Mn3Ni2PdAs3 (I-4m2)
functional: r²SCAN
mass density: 7.22 g/cm^3
decomposition energy (negative if stable): 21 meV atom⁻¹
atomization energy per atom: 3.93 eV per atom
density of states at the Fermi level: 0.31 per eV per atom